DFT results

Q: What does r2SCAN with HSE06 band edges give for Y on a BeTe(001) substrate (remark: this method failed a lab check: a barrier's change between two contacts on one III–V crystal; this method failed a lab check: a barrier's change between two nitrides or other such compounds on Si or Ge)?
A: The barrier height Φ<sub>Bn</sub> is 0.91 eV and the barrier height Φ<sub>Bp</sub> is 1.50 eV.

Q: What does r2SCAN with HSE06 band edges give for Sb on a 6H-SiC(000-1) substrate (remark: this method failed its lab check)?
A: The barrier height Φ<sub>Bn</sub> is 1.76 eV and the barrier height Φ<sub>Bp</sub> is 1.15 eV.

Task: estimate the r2SCAN with HSE06 band edges result for Mo on an InGaAs<sub>2</sub>(001) substrate (remark: this method failed a lab check: a barrier's change between two contacts on one III–V crystal; this method failed a lab check: a barrier's change between two nitrides or other such compounds on Si or Ge).
Answer: barrier height Φ<sub>Bn</sub> 0.0453 eV and barrier height Φ<sub>Bp</sub> 0.474 eV

Q: What does r2SCAN+rVV10 with HSE06 band edges give for RhSi(111) (P2<sub>1</sub>3) on a SrMg<sub>2</sub>As<sub>2</sub>(0001) (P-3m1) substrate (remark: this method failed a lab check: a barrier's change between two metals on one substrate)?
A: The barrier height Φ<sub>Bn</sub> is 1.21 eV and the barrier height Φ<sub>Bp</sub> is 0.65 eV.